Calculated properties

RuMn₃TiP₄ (P2₁/m) by r2SCAN+rVV10 -> unit cell volume (Z = 2) 242.5 Å³, volume per atom 13.47 Å³
InCuGeS₄ (I-4) by r2SCAN -> unit cell volume (Z = 2) 313.5 Å³
CdTlICl₂ (Imma) by r2SCAN+rVV10 -> unit cell volume 608.4 Å³, number of atoms in the cell 20, volume per atom 30.42 Å³
SnLa (Pm-3m) by PBEsol -> cell volume 59.43 Å³, number of formula units Z 1